| Crystal | Symmetry | Method | Unscreened Drude plasma energy [eV] | First (lowest) plasmon energy [eV] | Width of the transparency window above the plasmon [eV] | Solar-weighted absorptance of an optically thick sample [%] | Daylight transmission at 10 nm thickness [%] | Energy width ΔE of the hyperbolic window [eV] |
|---|---|---|---|---|---|---|---|---|
| Y3HfP4 | Cmmm, orthorhombic | r2SCAN | 4.17 | 1.07 | 0.00 | 60 | 40 | 0.00 |